Calculated properties

Calculations on an isolated sheet of tetragonal VSiTe (P4/nmm, no. 129) (1 layer) with rVV10 yield a cleavage energy of 0.52 J/m2.
Calculations on elpasolite Cs2KInF6 (Fm-3m) with DFT (r2SCAN) yield a bulk modulus of 37 GPa.
Calculations on Y2PdPt3In2 (P3m1) with DFT (r2SCAN) yield a states at the Fermi level per eV per atom of its element (Y 4d) of 0.65, a states at the Fermi level per eV per atom of its element (Pd 4d) of 0.19, a states at the Fermi level per eV per atom of its element (Pt 5d) of 0.22, a states at the Fermi level per eV per atom of its element (In 5s) of 0.047 and a states at the Fermi level per eV per atom of its element (In 5p) of 0.83.
With DFT (r2SCAN), we obtain for monoclinic CoNi (C2, no. 5) a mean Bader basin volume (Co) of 10.5 Å³ and a mean Bader basin volume (Ni) of 10.7 Å³.